According to an independent-particle absorption spectrum (r2SCAN, shifted to HSE06's gap), monoclinic CaLa2O9Ti2Zn (P21/c, No. 14) (gap: HSE06, wavelength: 589, thickness: 500) has a calculated absorption onset relative to the band gap of 0.14 eV, a n(589 nm) of 2.21 and a birefringence Δn at 589 nm of 0.013. At the an independent-particle absorption spectrum (r2SCAN, shifted to HSE06's gap) level, rhombohedral In3Ir4Sb3Te6 (R3, No. 146) (gap: HSE06, wavelength: 589, thickness: 500) shows a calculated absorption onset relative to the band gap of 0.05 eV, a n(589 nm) of 4.70 and a birefringence Δn at 589 nm of 0.126. According to an independent-particle absorption spectrum (r2SCAN, shifted to HSE06's gap), triclinic Hf15O32Si (P1, No. 1) (gap: HSE06, wavelength: 589, thickness: 500) has a calculated absorption onset relative to the band gap of 0.14 eV, a n(589 nm) of 2.08 and a birefringence Δn at 589 nm of 0.065.